## PdCuZn2 in Fm-3m
DFT-HSE06 results
remark: doubtful: it includes the strain energy of another functional's geometry
E_form: -0.40 eV per atom

## HfTi5C4 in C2/m
DFT-r2SCAN results
mean imaginary part of the interband dielectric function from 800 to 2500 nm: 34

## Ni2FeSnO6 in R3
r²SCAN+U results
remark: metallic, and in good metals electrons carry most of the heat
Pugh's ratio B/G: 2.66
P-wave velocity VP: 6.85 km/s
vt: 3.43 km/s
average speed of sound: 3.85 km/s
Debye temperature θD: 526 K
glass limit of κ_lat: 1.6 W/(m K)

## YZnF6 in Fm-3m
DFT-r2SCAN results
bare intraband plasma frequency ħω_p: 1.90 eV
lowest bulk plasmon energy: 1.55 eV
width Δ(ħω) of the transparency band above the plasmon: 0.98 eV
solar absorptance of an opaque sample: 69 %
T_vis of a 10 nm film: 98 %
mean imaginary part of the interband dielectric function from 800 to 2500 nm: 0.65

## MnRh4Al3 in I4/mmm
DFT-r2SCAN results
bare intraband plasma frequency ħω_p: 4.28 eV
lowest unscreened intraband plasma energy over electric-field directions: 3.94 eV
lowest bulk plasmon energy: 19.67 eV
solar absorptance of an opaque sample: 47 %
T_vis of a 10 nm film: 27 %
spectral width of the indefinite-permittivity range: 0.00 eV

## CdAsCl in P21/m
r²SCAN+rVV10 results
volume per atom: 24.6 A^3/atom

## AgInSbS4 in Imma
DFT-r2SCAN results
modulus of elasticity in shear: 18.0 GPa
Young's modulus: 49.5 GPa
Poisson coefficient: 0.38
mass density: 4.83 g/cm³
bulk modulus (K): 66.9 GPa
AU: 1.1

## Hf2Ir3Si in R-3m
DFT-r2SCAN results
elastic modulus c11: 455 GPa
elastic modulus c12: 149 GPa
elastic modulus c13: 149 GPa
elastic modulus c33: 468 GPa
elastic modulus c44: 78.9 GPa
elastic modulus c14: -1.5 GPa

## As2Te5 in C2/m, -1% biaxial strain in the (100) plane
SOGGA results
density of states within about 0.2 eV of the Fermi energy: 0.107 states/eV per atom

## Y4TiSb5 in I4/m
r²SCAN+rVV10 results
E_form: -1.16 eV per atom

## BaPd2AuP in P4/nmm
DFT-HSE06 results
computed band-gap energy: 0.00 eV

## Zr3Fe3GaGe2(10-10) surface in P-62m, Zr termination above Ge
DFT-r2SCAN results
direction-averaged surface stress (tensile positive): 1.6 N/m

## Zn2Ni3SbO8 in R-3m
r²SCAN+U results
remark: metallic, and in good metals electrons carry most of the heat
Pugh's ratio B/G: 2.48
P-wave velocity VP: 6.58 km/s
vt: 3.37 km/s
average speed of sound: 3.77 km/s
Debye temperature θD: 509 K
glass limit of κ_lat: 1.5 W/(m K)

## Cu4CdHgSn2Se4Te4 in Amm2, at the lattice parameters of Cu4ZnHgSn2Se4Te4
DFT-r2SCAN results
average nearest-neighbor distance ⟨dNN⟩: 2.505 angstrom
mean Cd-site bond distance (CN = 4): 2.731 angstrom

## marcasite-type ruthenium dinitride
DFT-HSE06 results
computed band-gap energy: 0.00 eV

## TiTaNb4 in C2/m
DFT-r2SCAN results
elastic modulus c11: 218 GPa
elastic modulus c12: 135 GPa
elastic modulus c13: 149 GPa
elastic modulus c22: 239 GPa
elastic modulus c23: 121 GPa
elastic modulus c33: 225 GPa

## SrAlPt2Ga4 in Amm2
DFT-r2SCAN results
density of states within about 0.2 eV of the Fermi energy: 0.346 states/eV per atom

## AgAs2 in P21/c
r²SCAN with spin–orbit coupling results
remark: The undoped crystal's own electrons and holes change the coefficient by 10 μV/K or more up to 10¹⁸ per cm³ at 600 K and up to 10¹⁹ at 900 K, and the second set's often at heavier doping and lower temperature too. Those values, of which some even have their sign reversed, hang on the gap, and on giving electrons and holes the same relaxation time. r2SCAN usually makes a gap too narrow. HSE06 gives these bands a gap of 0.95 eV
σ3/τ (undoped, 300 K): 3.1e-05 ×10¹⁸ per Ω m s
σ3/τ (undoped, 600 K): 0.025 ×10¹⁸ per Ω m s
σ3/τ (undoped, 900 K): 0.32 ×10¹⁸ per Ω m s

## C8H7Cl2NO in P21/c
r²SCAN+rVV10 results
average Bader volume per C atom: 9.5 Å³
average Bader volume per H atom: 5.5 Å³
average Bader volume per O atom: 16.4 Å³
average Bader volume per N atom: 13.2 Å³
average Bader volume per Cl atom: 29.1 Å³

## Ag8SeF6 in R-3
DFT-PBEsol results
E_form: -0.75 eV per atom

## amorphous 89.5SiO2·6.1Na2O·4.4B2O3
DFT-r2SCAN results
remark: a learned potential made the glass
static dielectric constant ε0: 4.387

## Pt2NiCuAl2 in R3m
DFT-HSE06 results
remark: without LO-TO splitting
top zone-centre optical mode: 330 1/cm

## C14H10BrNO2 in Cc
r²SCAN+rVV10 results
ΔE_hull: 256 meV atom⁻¹
cohesive energy (E_coh): 5.24 eV per atom
mass density: 1.69 g/cm³

## LaY2Te3 in Immm
r²SCAN+rVV10 results
occupation n_5p per Te atom: 4.4
band center ε_5p − EF of occupied Te states: -4.41 eV